Simulation summary

tetragonal B2F8LiNa in P-4, No. 81 by r2SCAN+rVV10 => total spin moment 0.00 μB/formula unit
monoclinic BiNO5Sr in Cm, No. 8 by DFT (r2SCAN) => total moment μ_tot 0.00 μB per formula unit